When the La-Fe-Ir-Sn compound LaFeIrSn2 (space group I-4m2) is calculated with MACE-MPA-0 (machine-learned potential) (remark: not the ground state), the unit-cell volume (10 atoms) is 219.0 Å³.
When the mercury zinc selenide HgZnSe2 (space group R3m) is calculated with PET-OMat-S (machine-learned potential), the unit cell volume (hexagonal axes) is 325.0 Å³, the number of formula units Z is 3 and the volume per atom is 27.09 Å³.
When Mg3Li4GeAs2 (space group P3m1) is calculated with DFT (r2SCAN), the cell volume (Z = 1) is 182.7 Å³.
We ran DFT (r2SCAN) on AgHg2GaTe4 (space group P-4m2) and found that its cell volume V (8 atoms) is 269.1 Å³.
When the V-Nb compound VNb4 (space group R-3m) is calculated with r2SCAN+SOC, the conventional cell volume (hexagonal axes) is 256.9 Å³ and the number of atoms in the cell is 15.
When Ag3SO4 (space group Fm-3m) is calculated with DFT-LDA, the cell volume (64 atoms) is 817.3 Å³.
When karrooite (Ti2MgO5) is calculated with DFT (r2SCAN), the volume of the conventional unit cell is 363.2 Å³ and the number of formula units Z is 4.
We ran DFT (r2SCAN) on Mo3Ir (space group Pm-3n) and found that its volume of the conventional unit cell is 122.6 Å³ and its number of atoms in the cell is 8.
When milotaite (PdSbSe) is calculated with DFT (r2SCAN), the volume of the unit cell is 260.9 Å³, the number of formula units Z is 4 and the volume per atom is 21.74 Å³.
We ran DFT (PBEsol) on BaCdF4 (space group R-3m) and found that its volume of the unit cell (hexagonal axes, 18 atoms) is 290.0 Å³ and its volume per atom is 16.11 Å³.
We ran DFT (r2SCAN) on the La-Cu-Sn compound LaCu2Sn2 (space group C2/m) and found that its unit-cell volume (Z = 2) is 216.0 Å³.
We ran SevenNet-0 (machine-learned potential) on the scandium lead zirconium oxide Sc2PbZrO6 (space group R3) and found that its unit-cell volume (hexagonal axes) is 403.1 Å³ and its number of atoms in the cell is 30.
When the Zr-Ru compound Zr3Ru (space group Immm) is calculated with r2SCAN+SOC, the conventional cell volume is 160.9 Å³ and the number of formula units Z is 2.
We ran DFT (PBEsol) on the dysprosium nickel germanide DyNi2Ge2 (space group I4/mmm) and found that its volume of the conventional unit cell is 156.7 Å³ and its number of formula units Z is 2.
We ran DFT (r2SCAN) on B6P3AsSb2 (space group P3m1) and found that its unit cell volume is 169.4 Å³ and its number of formula units Z is 1.
We ran PET-OMat-S (machine-learned potential) on TlI (space group Cmcm) and found that its cell volume is 339.4 Å³ and its number of formula units Z is 4.
We ran vdW-DF-cx on the Au-Cu-Sn compound Au2CuSn (space group R3m) and found that its cell volume V (hexagonal axes, Z = 3) is 227.9 Å³.
We ran HSE06+D3 on CuCN (space group R3m) and found that its cell volume (hexagonal axes) is 166.0 Å³ and its number of formula units Z is 3.
We ran DFT (r2SCAN) on the barium manganese tungsten oxide BaMnWO6 (space group P312) and found that its conventional cell volume (9 atoms) is 130.2 Å³.
We ran DFT (PBE) on ordered Sn0.75Ge0.25O2 (space group I-42m) and found that its conventional cell volume (24 atoms) is 271.5 Å³.
When the lead aluminum oxide PbAl2O4 (space group Ama2) is calculated with MACE-MPA-0 (machine-learned potential), the volume of the unit cell is 415.7 Å³ and the number of formula units Z is 4.
When HfGaSbO6 (space group P21/c) is calculated with r2SCAN+rVV10, the conventional cell volume (Z = 4) is 395.3 Å³.
When the Zr-Ru-Ni-Mg compound ZrRuNiMg (space group F-43m) is calculated with r2SCAN+rVV10, the unit cell volume (16 atoms) is 246.1 Å³.
We ran rVV10 on C12H12N2Te2 (space group P-1) and found that its conventional cell volume (Z = 1) is 315.5 Å³.